Calculated properties

[r2SCAN+rVV10] C20H40CuN6O6 (space group P-1): Cu atomic magnetic moment μ(Cu) = 0.60 μ_B
[r2SCAN+rVV10] CsMnPuS3 (space group Cmcm): Mn atomic magnetic moment μ(Mn) = 4.04 μ_B, Pu atomic magnetic moment μ(Pu) = -4.60 μ_B